## tetragonal PdNiScSi3 (space group I4/mmm, No. 139)
r2SCAN meta-GGA results
wavelength of the reflectance dip: 470 nm
dip reflectance: 45 %

## hexagonal Mg3La (space group P6_3/mmc, No. 194)
r2SCAN meta-GGA results
wavelength of the reflectance dip: 410 nm
dip reflectance: 46 %

## orthorhombic CoTh2B10 (space group Pbam, No. 55)
r2SCAN meta-GGA results
wavelength of the reflectance dip: 570 nm
dip reflectance: 36 %

## USnTe (space group P4/nmm)
r2SCAN+rVV10 results
wavelength of the reflectance dip: 540 nm
dip reflectance: 34 %

## Y2ScAg (space group Imm2)
r2SCAN meta-GGA results
wavelength of the reflectance dip: 630 nm
dip reflectance: 46 %

## tetragonal In4CuPt (space group P4/mmm, No. 123)
r2SCAN meta-GGA results
wavelength of the reflectance dip: 550 nm
dip reflectance: 60 %

## Sc2GeAs (space group R-3m)
r2SCAN meta-GGA results
wavelength of the reflectance dip: 530 nm
dip reflectance: 37 %

## tetragonal AlGaNi2 (space group P4/mmm, No. 123)
r2SCAN meta-GGA results
wavelength of the reflectance dip: 620 nm
dip reflectance: 33 %

## cubic In2Sc6BO (space group Fm-3m, No. 225)
r2SCAN meta-GGA results
wavelength of the reflectance dip: 650 nm
dip reflectance: 45 %

## monoclinic MoV2 (space group C2/m, No. 12)
r2SCAN meta-GGA results
wavelength of the reflectance dip: 410 nm
dip reflectance: 54 %

## rhombohedral Au2AgPtSc4 (space group R-3m, No. 166)
r2SCAN meta-GGA results
wavelength of the reflectance dip: 450 nm
dip reflectance: 27 %

## CaCu6O8 (space group Fm-3m)
r2SCAN meta-GGA results
wavelength of the reflectance dip: 530 nm
dip reflectance: 19 %